DFT results

compound, symmetry, case, functional, result
Na3LiSr2O4, Cm, +1% biaxial strain in the (100) plane, r2SCAN meta-GGA, lowest optical phonon at the zone centre (negative if imaginary) 96.64 cm⁻¹; mean electronic relative permittivity 3.113; long-wavelength refractive index (mean over directions) 1.764
MgZnSn, P63/mmc, -, PET-OMAD-S (machine-learned potential), energy of formation -0.06 eV per atom
Ba5Mg, C2/m, -, r2SCAN meta-GGA, net moment 0.00 μB per atom
CuHg2GaTe4, I-4, -, DFT (PBEsol), energy of formation -0.19 eV per atom
ordered Cs0.625K0.375Cl, R-3m, -, r2SCAN+rVV10, electron density of states mass 0.44 m_e; effective density of conduction states at 300 K 7.3e+18 per cm³; distance to the next conduction band 0.31 eV; hole mass 2.2 m_e; hole density of states mass 14 m_e; effective density of valence states at 300 K 1.3e+21 per cm³
YCoPdSi2, I-4m2, -, r2SCAN meta-GGA, shear modulus 81.5 GPa; Young's modulus 204 GPa; Poisson ratio 0.25; density 6.45 g/cm³; hydrostatic bulk modulus 137 GPa; universal anisotropy index 0.08
Sc6PdAl5, Cmmm, -, r2SCAN meta-GGA, states at the Fermi level per eV per atom of its element (Sc 3d) 0.79; states at the Fermi level per eV per atom of its element (Pd 4d) 0.74; states at the Fermi level per eV per atom of its element (Al 3p) 0.24
Ru2FeSi, P4/mmm, -, r2SCAN with spin–orbit coupling, "orbital moments (spins along c, Fe) 0.051 μB"
Sc2OSe2, C2/m, at 600 K, r2SCAN meta-GGA, lattice thermal conductivity 3.5 W/(m K); isotopically pure lattice thermal conductivity 3.6 W/(m K); lattice thermal conductivity in 100 nm grains 2.6 W/(m K); lattice thermal diffusivity 1.8 mm²/s; isochoric heat capacity 1.97 MJ/(m³ K); heat capacity weighted anharmonic linewidth percent of frequency 3.6
Cs2Sr2SbP, P4mm, -, r2SCAN+rVV10, mean electron mass 0.29 electron masses
NiFe5O8, C2/m, -, HSE06 hybrid DFT, sizes of the largest moments within atomic spheres (Fe) 4.00 μB; sizes of the largest moments within atomic spheres (Ni) 1.68 μB
MgS2O6F2, P-3, -, r2SCAN+rVV10, isochoric specific heat at 298 K 0.791 J/(g K)